With hybrid DFT (HSE06), we obtain for a F_O center in Sc2TeO6 (P4_2/mnm) (site 4f at 0.29 0.29 0) a transition level above valence band (+1/-1) of 2.85 eV and a transition level below conduction band (+1/-1) of 1.50 eV.

With hybrid DFT (HSE06), we obtain for Ag on In's site in AgIn2PSe2 (I-4m2) a transition level above valence band (-1/-2) of 0.69 eV and a transition level below conduction band (-1/-2) of 0.16 eV.

With DFT (r2SCAN), we obtain for interstitial F in amorphous MgAl2O4 (mean over sites) (remark: the same calculation in HSE06 failed its lab check; a learned potential made the glass) a transition level above valence band (0/-1) of 0.13 eV.

With r2SCAN with HSE06 band edges, we obtain for O on N's site in ScAlN2 (Pmc21) (site 2b at 0.5 0.36 0.1) a transition level above valence band (+1/0) of 3.50 eV and a transition level below conduction band (+1/0) of 0.72 eV.

With hybrid DFT (HSE06), we obtain for a H_i center in BN (F-43m) a transition level above valence band (+1/-1) of 3.95 eV and a transition level below conduction band (+1/-1) of 1.84 eV.

Calculations on Ag vacancy in AgZnVO4 (I-4) with hybrid DFT (HSE06) (remark: further charges may be stable) yield a transition level above valence band (0/-1) of 0.77 eV and a transition level below conduction band (0/-1) of 3.00 eV.

With r2SCAN with HSE06 band edges, we obtain for O vacancy in YOF (P21/c) (remark: further charges may be stable) a transition level above valence band (-1/-2) of 6.29 eV and a transition level below conduction band (-1/-2) of 0.36 eV.

Calculations on F on N's site in amorphous Al3O3N (mean over sites) with hybrid DFT (HSE06) (remark: this method failed its lab check in oxides; a learned potential made the glass) yield a transition level above valence band (+2/+1) of 3.83 eV, a transition level below conduction band (+2/+1) of 0.74 eV, a transition level above valence band (+1/0) of 2.86 eV, a transition level below conduction band (+1/0) of 1.71 eV, a transition level above valence band (+2/0) of 3.35 eV and a transition level below conduction band (+2/0) of 1.22 eV.

Calculations on a Bi_i center in Bi6HfO16P2 (C2) with hybrid DFT (HSE06) yield a transition level above valence band (+3/+2) of 2.61 eV, a transition level below conduction band (+3/+2) of 1.51 eV, a transition level above valence band (+2/+1) of 2.81 eV, a transition level below conduction band (+2/+1) of 1.31 eV, a transition level above valence band (+1/-1) of 3.09 eV and a transition level below conduction band (+1/-1) of 1.03 eV.

With hybrid DFT (HSE06), we obtain for Ce on Mg's site in MgGeN2 (Cm) (site 2a at 0.25 0 0.75) (remark: further charges may be stable) a transition level above valence band (+2/+1) of 0.78 eV and a transition level below conduction band (+2/+1) of 1.98 eV.

With DD-RSH-CAM, we obtain for a Ni_Cu center in monoclinic Cu2SiS3 (site 4a at 0 0.25 0.5) a transition level above valence band (+1/0) of 1.50 eV and a transition level below conduction band (+1/0) of 1.45 eV.

With r2SCAN+rVV10 with HSE06 band edges, we obtain for a Si_Ga center in chalcopyrite Ga2SbAs a transition level above valence band (+1/0) of 1.06 eV and a transition level below conduction band (+1/0) of 0.00 eV.

Calculations on a Pm_Zn center in BeZnSi2N4 (I-4) with hybrid DFT (HSE06) (remark: further charges may be stable; 4f levels left out) yield a transition level above valence band (+1/0) of 4.71 eV and a transition level below conduction band (+1/0) of 0.07 eV.

Calculations on As on Si's site in γ-Ca2SiO4 (Pnma) with hybrid DFT (HSE06) yield a transition level above valence band (+1/-1) of 4.02 eV and a transition level below conduction band (+1/-1) of 1.93 eV.

With r2SCAN+rVV10 with HSE06 band edges, we obtain for Ge vacancy in AgInGeTe4 (I-4) (remark: further charges may be stable) a transition level above valence band (+2/0) of 0.42 eV, a transition level below conduction band (+2/0) of 0.92 eV, a transition level above valence band (0/-1) of 0.74 eV, a transition level below conduction band (0/-1) of 0.60 eV, a transition level above valence band (-1/-2) of 0.81 eV and a transition level below conduction band (-1/-2) of 0.54 eV.

Calculations on Ba on Cs's site in Cs2UO2(P2O7) (Pmmn) (site 4e at 0.25 0.07 0.48) with r2SCAN with HSE06 band edges (remark: further charges may be stable) yield a transition level above valence band (+1/0) of 2.93 eV and a transition level below conduction band (+1/0) of 1.42 eV.

Calculations on a Zn_Y center in ZnY2S4 (Pnma) (site 4a at 0 0 0) with r2SCAN with HSE06 band edges yield a transition level above valence band (+3/0) of 0.58 eV, a transition level below conduction band (+3/0) of 2.80 eV, a transition level above valence band (0/-1) of 0.72 eV and a transition level below conduction band (0/-1) of 2.66 eV.

Calculations on a Sr_Rb center in rock-salt RbH with DD-RSH-CAM yield a transition level above valence band (+1/0) of 5.61 eV and a transition level below conduction band (+1/0) of 0.13 eV.

With DD-RSH-CAM, we obtain for a H_i center in scheelite-type MoBaO4 (I4_1/a) a transition level above valence band (+1/0) of 5.30 eV, a transition level below conduction band (+1/0) of 2.15 eV, a transition level above valence band (0/-1) of 6.39 eV and a transition level below conduction band (0/-1) of 1.05 eV.

Calculations on an Y_Ba center in TaLaBa2O6 (P2_1/c) with r2SCAN with HSE06 band edges (remark: further charges may be stable) yield a transition level above valence band (+1/0) of 4.68 eV.

Calculations on interstitial In in Sc4In2O9 (P-3c1) with hybrid DFT (HSE06) yield a transition level above valence band (+3/+1) of 3.86 eV and a transition level below conduction band (+3/+1) of 1.57 eV.

With r2SCAN with HSE06 band edges, we obtain for a Mo_i center in MoPr2B2O9 (P-1) (remark: further charges may be stable; 4f levels left out) a transition level above valence band (-1/-2) of 4.51 eV and a transition level below conduction band (-1/-2) of 0.22 eV.

Calculations on an As_S center in CuSCN (P6_3mc) with r2SCAN with HSE06 band edges (remark: further charges may be stable) yield a transition level above valence band (0/-1) of 1.28 eV and a transition level below conduction band (0/-1) of 1.92 eV.

With hybrid DFT (HSE06), we obtain for a v_Mg center in ZnMgO2 (P3m1) a transition level above valence band (+2/-1) of 0.63 eV, a transition level below conduction band (+2/-1) of 2.91 eV, a transition level above valence band (-1/-2) of 1.66 eV and a transition level below conduction band (-1/-2) of 1.88 eV.